Within r2SCAN, rhombohedral Ga3LiK2F12 [R-3m] is found to have an average volume of potassium atoms by Bader partitioning of 23.8 Å³, an average volume of lithium atoms by Bader partitioning of 2.9 Å³, an average volume of gallium atoms by Bader partitioning of 6.4 Å³ and an average volume of fluorine atoms by Bader partitioning of 15.1 Å³.
Within r²SCAN+rVV10, rhombohedral Bi2Ga3 [R-3c] is found to have an average volume of gallium atoms by Bader partitioning of 21.9 Å³ and an average volume of bismuth atoms by Bader partitioning of 33.3 Å³.